First-principles data

Compound  Symmetry  Method  Calculated density [g/cm^3]  Signed distance to the hull of all other phases (positive above) [meV per atom]  Cohesive energy [eV/atom]  Total density of states (TDOS) at EF [per eV per atom]
Fe5GeB2  I4/mcm, #140  r²SCAN  7.55  37  5.11  0.47